{"formula": "trigonal Ba₃Ga₂O₈Zr", "sg": "P3̄m1, No. 164", "xc": "r²SCAN", "occupation n_5p per Ba atom": 5.9, "VBM-referenced center of mass of the occupied Ba 5p partial DOS [eV]": -10.84, "occupation n_4s per Ga atom": 0.5, "VBM-referenced center of mass of the occupied Ga 4s partial DOS [eV]": -5.38, "occupation n_4p per Ga atom": 0.8, "VBM-referenced center of mass of the occupied Ga 4p partial DOS [eV]": -3.04}
{"formula": "CsGdMgS3", "sg": "Cmcm", "xc": "r2SCAN+U ΔSCF, scaled to measurement", "estimated energy of the first Ce³⁺ 4f–5d absorption band [eV]": 2.70}
{"formula": "monoclinic S₃SeZr₂", "sg": "C2/m, No. 12", "case": "selenium vacancy (V_{Se}), at the chemical potential limit most favorable to the defect", "xc": "r2SCAN+rVV10 with HSE06 band edges", "remark": "further charges may be stable", "defect formation energy ΔHD,q (q = +2, EF = EV) [eV]": -0.55, "defect formation energy ΔHD,q (q = +1, EF = EV) [eV]": 0.74, "defect formation energy ΔHD,q (q = 0, EF = EV) [eV]": 2.06}
{"formula": "orthorhombic In₂NiTb", "sg": "Cmcm, No. 63", "xc": "r²SCAN", "elastic tensor component C11 [GPa]": 141, "elastic tensor component C12 [GPa]": 57.4, "elastic tensor component C13 [GPa]": 87.8, "elastic tensor component C22 [GPa]": 137, "elastic tensor component C23 [GPa]": 54.7, "elastic tensor component C33 [GPa]": 132}
{"formula": "zinc-blende CdTe", "sg": "F-43m", "case": "As on Te's site next to a vacancy of Te", "xc": "HSE", "binding energy for As_{Te} (q = -1) + V_{Te} (q = +2) -> (As_{Te}-V_{Te}) (q = +1) (positive if bound) [eV]": 0.62}
{"formula": "cubic double perovskite AlNbO₆Sr₂", "case": "absolute temperature 300 K", "xc": "r²SCAN", "cubic anharmonic force as a percentage of the harmonic force at classical thermal displacements": 12, "percent of heat-carrying phonon scattering due to four-phonon processes": 17, "Wigner coherence term as a percentage of total κL": 9}
{"formula": "NiPtAu", "sg": "I4mm", "xc": "r²SCAN", "magnetic moment per atom [Bohr magnetons per atom]": 0.0}
{"formula": "orthorhombic Au₃CuLa", "sg": "Cmcm, No. 63", "xc": "r²SCAN", "occupation n_5d per La atom": 2.1, "La 5d-band center vs. EF (occupied states) [eV]": -3.06, "occupation n_4f per La atom": 0.2, "La 4f-band center vs. EF (occupied states) [eV]": -2.50, "occupation n_3d per Cu atom": 9.8, "Cu 3d-band center vs. EF (occupied states) [eV]": -2.64}
{"formula": "cubic PbS(100) on cubic PbTe(100)", "xc": "r2SCAN+rVV10", "ideal work of separation [J m⁻²]": 0.452, "shortest interfacial contact distance [Å]": 3.32, "interfacial dipole [eV]": -0.211}
{"formula": "monoclinic BaO₈Sb₂Si", "sg": "C2/m, No. 12", "xc": "SevenNet-0 (machine-learned potential)", "lowest optical phonon frequency at Γ (imaginary shown as negative) [1/cm]": 34.66}
{"formula": "orthorhombic GeMnTa", "sg": "Pnma, No. 62", "xc": "r²SCAN", "Fermi-level density of states [per eV per atom]": 0.33}
{"formula": "MgNi2Pt9", "sg": "P4/mmm", "xc": "r2SCAN + SOC", "magnetocrystalline anisotropy constant [MJ/m³]": 0.80, "magnetocrystalline anisotropy energy [meV per magnetic atom]": 0.43}
{"formula": "tetragonal B₂PTa₅", "sg": "I4/mcm, No. 140", "xc": "r²SCAN", "density of states at the Fermi level with spin-orbit coupling [per eV per atom]": 0.15, "E_coh with spin-orbit coupling [eV/atom]": 7.50}
{"formula": "tetragonal Bi₂DyIO₄", "sg": "P4/mmm, No. 123", "xc": "r²SCAN", "elastic tensor component C11 [GPa]": 169, "elastic tensor component C12 [GPa]": 83.7, "elastic tensor component C13 [GPa]": 33.6, "elastic tensor component C33 [GPa]": 84.9, "elastic tensor component C44 [GPa]": 28.2, "elastic tensor component C66 [GPa]": 82.5}
{"formula": "defect chalcopyrite HgGa2Se4", "sg": "I-4", "xc": "GLLB-SC", "electron effective mass m* [m_e]": 0.14}
{"formula": "R-3c CaCO3(10-14) on Pna21 ZnSiN2(010)", "xc": "r2SCAN+rVV10", "ideal work of separation [J m⁻²]": 1.17, "shortest interfacial contact distance [Å]": 1.74, "interfacial dipole [eV]": -1.34}
{"formula": "orthorhombic Fe₃Ir₃Rh₂", "sg": "Pmmm, No. 47", "xc": "r²SCAN", "mean atomic volume [Å³/atom]": 13}
{"formula": "Ra2Cu2CmNbO8", "sg": "P4/mmm", "xc": "r²SCAN", "E_hull [meV per atom]": 18, "cohesion energy [eV/atom]": 5.62, "D_calc [g cm⁻³]": 8.94, "total magnetization [μB per formula unit]": 0.00, "formation energy with SOC [eV/atom]": -2.493}
{"formula": "monoclinic AuO₂Y", "sg": "C2/m, No. 12", "case": "lattice fixed to that of AuBiO₂", "xc": "HSE", "calculated energy band gap [eV]": 3.5}
{"formula": "tetragonal NiPt₂W₃", "sg": "P4/mmm, No. 123", "xc": "HSE03", "mean atomic volume [Å³/atom]": 14}
{"formula": "chalcopyrite As₂CdGe", "xc": "r2SCAN+rVV10", "Ge–As nearest-neighbor distance [Å]": 2.44, "Cd–As nearest-neighbor distance [Å]": 2.63}
{"formula": "antiperovskite CSc₃Tl", "xc": "r²SCAN", "calculated energy band gap [eV]": 0.0}
{"formula": "Ta2NiAs", "sg": "P21/m", "case": "(012) surface", "xc": "the study of adsorption in HSE06+D4 (starting from r2SCAN's structures)", "H adsorption energy (HSE06+D4) [eV]": -1.191}
{"formula": "Cs2Fe2P3O8F7", "sg": "Aea2", "xc": "r2SCAN+U and HSE06", "strongest infrared line wavenumber [1/cm]": 1136, "absolute infrared intensity of the most intense band [km/mol]": 2325, "total intensity of the IR-active modes [km/mol]": 12557, "largest ωLO among the polar modes [1/cm]": 1314}
{"formula": "Ag3AsSe4", "sg": "P21", "case": "no spin", "xc": "r2SCAN+rVV10", "calculated energy band gap [eV]": 0.5}
{"formula": "hexagonal CsNdS₂", "sg": "P6₃/mmc, No. 194", "xc": "r2SCAN+rVV10", "K/μ": 1.74, "P-wave velocity VP [km s⁻¹]": 4.10, "speed of sound (transverse waves) [km s⁻¹]": 2.34, "average sound speed v_avg [km s⁻¹]": 2.60, "TD [K]": 247, "minimum phonon thermal conductivity [W/m·K]": 0.50}
{"formula": "hexagonal Bi₂FeY₆", "sg": "P6̄2m, No. 189", "xc": "r2SCAN+rVV10", "Fermi-level density of states [per eV per atom]": 0.63}
{"formula": "CuCoO3", "sg": "R-3", "xc": "r2SCAN+U", "remark": "One compound that might be among its lowest competing phases, Cu5Co19O32 (structure by analogy, space group R3m, with 56 atoms in its primitive cell), went uncalculated, so the energy above the hull may be too low", "E_hull [meV per atom]": 40}
{"formula": "monoclinic Cl₄RbY", "sg": "C2/c, No. 15", "xc": "HSE", "calculated smallest direct band-gap energy Eg,dir [eV]": 5.93, "calculated Eg^SOC [eV]": 5.92}
{"formula": "LiCaN", "sg": "P42/mmc", "xc": "PET-OMat-S (machine-learned potential)", "polycrystalline shear modulus in the Voigt-Reuss-Hill approximation [GPa]": 36.88, "VRH Young's modulus [GPa]": 92.89, "C11 [GPa]": 136.4, "C12 [GPa]": 33.09, "C13 [GPa]": 31.35, "C33 [GPa]": 116.6}
{"formula": "tetragonal NiPt₆Sc", "sg": "P4/mmm, No. 123", "xc": "r²SCAN", "remark": "metallic, and in good metals electrons carry most of the heat", "K/μ": 2.47, "P-wave velocity VP [km s⁻¹]": 4.46, "speed of sound (transverse waves) [km s⁻¹]": 2.29, "average sound speed v_avg [km s⁻¹]": 2.56, "TD [K]": 309, "minimum phonon thermal conductivity [W/m·K]": 0.82}
{"formula": "rhombohedral MoV₄", "sg": "R3̄m, No. 166", "xc": "PBEsol+DMFT", "calculated energy band gap [eV]": 0.0}